Computed values

crystal	symmetry	method	lowest principal piezoelectric d coefficient (E ∥ polar axis) [pC/N]	max. thickness-shear k² [%]	largest thin-film transverse piezoelectric coefficient e31,f [C m⁻²]	maximum energy harvesting figure of merit e31,f²/ε [GPa]
ZnHfN2	Pmc21	PBEsol	-15.6	22.1	1.87	24.7